Computed values

According to r2SCAN+rVV10, VSn2O4F in P2_1/c, no. 14 has a theoretical minimum direct energy gap of 0.31 eV. According to r2SCAN+rVV10, a (01-15)-oriented surface of Sn2MgCaN4 in R-3m, no. 166 has a surface energy γ of 1.48 J m-2.